Simulation summary

[PET-MAD-S 1.6 (machine-learned potential)] Ti2TaAg3Al6 (space group I4mm), neutral tantalum antisite on the silver site (Ta_Ag) (next to 6 Ag, 2 Al and 4 Ti), 48-atom cell, from the pure elements: ΔE_f = 0.74 eV
[r²SCAN] Lu4Zr3O12 (space group P-1): κ_L along a at 300 K (BTE, r2SCAN) = 4.68 W/(m K), κ_ph(300 K) parallel to b from the Peierls–Boltzmann equation at the r²SCAN level = 5.43 W/(m K), lattice contribution to the c-axis thermal conductivity at 300 K from Boltzmann transport theory at the r2SCAN level = 4.35 W/(m K), mean free path above which phonons carry half of the heat at 300 K (Boltzmann transport, r²SCAN) = 53.6 nm, isotope-pure κ_ph at T = 300 K, averaged over directions (BTE, r2SCAN) = 4.92 W/(m K), Γ_4ph/Γ_total of heat-carrying phonons at 300 K (r2SCAN, BTE) = 7.7 %
[r²SCAN] Cu2MnAlSe4 (space group I-4), (101) slab, outermost layer Se, subsurface Mn, Se and Al and, on the other side, outermost layer Cu, subsurface Se: average surface formation energy = 0.52 J m⁻², average isotropic surface stress (positive = tensile) = 0.1 N/m
[HSE] La2CoF8 (space group C2/m): calculated minimum direct band gap = 5.08 eV